Computed values

According to HSE12s, SrNiSi (P4/nmm) has a volume of the unit cell of 144.2 Å³, a number of formula units Z of 2 and a volume per atom of 24.04 Å³.
At the MACE-MPA-0 (machine-learned potential) level, Ga4B3As7 (R3) shows a volume of the unit cell (hexagonal axes) of 799.0 Å³, a number of formula units Z of 3 and a volume per atom of 19.02 Å³.
At the r²SCAN level, PbAl2S3 (P-31m) shows a unit cell volume (12 atoms) of 299.8 Å³ and a volume per atom of 24.98 Å³.
According to revTPSS, antiperovskite Cu4N (Pm-3m) has a unit-cell volume of 55.82 Å³ and a number of atoms in the cell of 5.
According to r²SCAN, AgCo2Te4 (Fd-3m) has a volume of the conventional unit cell of 1318 Å³, a number of atoms in the cell of 56 and a volume per atom of 23.53 Å³.
At the PBEsol level, AlGa3Sb3As (Cm) shows a volume of the unit cell of 434.5 Å³ and a number of atoms in the cell of 16.
According to HSE06, HAlSeO5 (C2/c) has a unit cell volume of 339.6 Å³ and a number of formula units Z of 4.
At the PBE level, IrSi (P213) shows a unit cell volume of 108.3 Å³, a number of formula units Z of 4 and a volume per atom of 13.54 Å³.
At the r²SCAN level, P2O3 (P21/c) shows a volume of the unit cell of 312.0 Å³ and a number of atoms in the cell of 20.
According to rVV10, beta-cristobalite-type GeO2 (I-42d) has a unit cell volume (Z = 4) of 192.5 Å³.
At the MACE-MPA-0 (machine-learned potential) level, Zr2N2O (C2/m) shows a unit cell volume of 300.0 Å³, a number of atoms in the cell of 20 and a volume per atom of 15.00 Å³.
At the LAK level, Al4PN3 (P-43m) shows a volume of the conventional unit cell (8 atoms) of 101.6 Å³ and a volume per atom of 12.70 Å³.
At the r2SCAN+U level, Mn2FeO3 (Cmcm) shows a unit-cell volume of 298.1 Å³ and a number of atoms in the cell of 24.
At the PET-OMat-S (machine-learned potential) level, ZrTiSi4 (F222) shows a cell volume of 372.7 Å³, a number of atoms in the cell of 24 and a volume per atom of 15.53 Å³.
At the PBEsol level, LiPtAl2 (Fm-3m) shows a cell volume V (16 atoms) of 220.2 Å³.
According to PBEsol, PdAu3 (I4/mmm) has a unit cell volume of 130.5 Å³ and a number of formula units Z of 2.
At the r2SCAN+rVV10 level, NbW2S3Te3 (Cm) shows a cell volume of 410.8 Å³ and a number of formula units Z of 2.
According to MACE-MPA-0 (machine-learned potential), ScInSe2O8 (P-3m1) has a cell volume of 215.1 Å³, a number of formula units Z of 1 and a volume per atom of 17.93 Å³.
According to r²SCAN, FeCoRu2Ga4 (I4mm) (remark: doubtful) has a unit cell volume (32 atoms) of 414.4 Å³ and a volume per atom of 12.95 Å³.
According to rev-vdW-DF2, Nb7Au (P4/mmm) has a unit cell volume of 143.5 Å³ and a number of atoms in the cell of 8.
According to HSE12, ThCr2Si2-type SrCo2Si2 has a unit cell volume of 162.2 Å³ and a number of atoms in the cell of 10.
According to r²SCAN, La2Pt4CuAl3 (P-4m2) has a volume of the unit cell of 191.8 Å³ and a number of formula units Z of 1.
According to r2SCAN+rVV10, Ga3CrTe6 (P21/m) has a unit-cell volume (Z = 2) of 581.2 Å³.
According to r2SCAN+rVV10, Rb2TlScBr6 (R-3) has a volume of the unit cell (hexagonal axes, 30 atoms) of 1071 Å³ and a volume per atom of 35.70 Å³.